DFT results

| compound | space group | theory | result |
|---|---|---|---|
| CrGeWO₆ | P4₂nm | r2SCAN+U | Cr RMS displacement per axis at 298 K 0.051 Å; Ge RMS displacement per axis at 298 K 0.052 Å; W RMS displacement per axis at 298 K 0.047 Å; O RMS displacement per axis at 298 K 0.064 Å |
| KNaNdTaO₅ | P4/nmm | r2SCAN | K RMS displacement per axis at 298 K 0.159 Å; Na RMS displacement per axis at 298 K 0.093 Å; Nd RMS displacement per axis at 298 K 0.074 Å; Ta RMS displacement per axis at 298 K 0.068 Å; O RMS displacement per axis at 298 K 0.098 Å |